Computed values

1. CrCe3Na3O8 (R-3m): hybrid DFT (HSE06) calculated gap of one spin 5.01 eV
2. In4Zn5N6 (R-3m): DFT (r2SCAN) shear modulus 33 GPa, Young's modulus 90 GPa
3. ZnGeAsP (R3m), at 600 K: DFT (r2SCAN) (remark: metallic, and in good metals electrons carry most of the heat; the lattice part leaves out scattering by electrons, so may be too high) lattice thermal conductivity 9.7 W/(m K), isotopically pure lattice thermal conductivity 10 W/(m K), lattice thermal conductivity in 100 nm grains 5.5 W/(m K), lattice thermal diffusivity 5.2 mm²/s, isochoric heat capacity 1.89 MJ/(m³ K), heat capacity weighted anharmonic linewidth percent of frequency 1.6
4. Na2CuO4H4 (Pna2_1): DFT (r2SCAN) mean electron mass 13.00 electron masses
5. ThLi2Rb2Te4 (C2/m): r2SCAN+SOC r2SCAN gap with the coupling 1.65 eV
6. GaPt3B (R32): DFT (r2SCAN) reflectance (450 nm) 52 %, reflectance (550 nm) 60 %, reflectance (633 nm) 61 %, reflectance (650 nm) 61 %
7. NaAgMgBr4 (Imma): r2SCAN+rVV10 shifted to the HSE06 gap onset of direct absorption at 1 per μm 4.02 eV, calculated onset above band gap 0.12 eV, onset of direct absorption at 10 per μm 5.25 eV, direct absorption at 589 nm 0.00 per μm, efficiency of an ideal solar cell 0.5 μm thick by direct absorption 0.0 %
8. SrO2Br2 (C2/m): r2SCAN+rVV10 shifted to the HSE06 gap refractive index at 589 nm (at 23° from c) 1.56, refractive index at 589 nm (along b) 1.60, refractive index at 589 nm (at 14° from a) 1.66
9. Ba3As2O (Pbam), at 300 K: r2SCAN+rVV10 lattice thermal conductivity within one 100 nm grain (a) 0.70 W/(m K), lattice thermal conductivity within one 100 nm grain (b) 0.63 W/(m K), lattice thermal conductivity within one 100 nm grain (c) 1.3 W/(m K)
10. NbGaBa2O6 (Fm-3m), +3% biaxial strain in the (111) plane: HISS calculated smallest direct gap 5.243 eV
11. BaPdTeO6 (P312), interstitial O: r2SCAN with HSE06 band edges transition level above valence band (+1/0) 1.06 eV, transition level below conduction band (+1/0) 2.26 eV
12. PdMgCa (P-62m): DFT (r2SCAN) colour CIELAB (L*) 87, colour CIELAB (a*) -2, colour CIELAB (b*) 14, colour CIELAB (C*) 15
13. C5H10N2O6 (P2_1): r2SCAN+rVV10 mean electron mass 35.00 electron masses
14. V4Bi6CaO20 (P-1), nitrogen dopant on an oxygen site, site 2i at 0.06 0.81 0.42, in the growth that favours it most: r2SCAN with HSE06 band edges formation energy with Fermi level at valence band top (charge +3) -0.83 eV, formation energy with Fermi level at valence band top (charge +2) -0.10 eV, formation energy with Fermi level at valence band top (charge 0) 3.53 eV, formation energy with Fermi level at valence band top (charge -1) 4.72 eV
15. InMnBa2S5 (Cmc2_1): r2SCAN+rVV10 Neel temperature 99 K, mean field temperature 297 K, Curie Weiss temperature -169 K, magnon bandwidth 41 meV, fastest magnon speed 21 km/s
16. Mo2InGaO6 (Pm): PBEsol+DMFT largest lasting moment of a d shell in the paramagnet 1.873 μB, largest instantaneous moment of a d shell 2.225 μB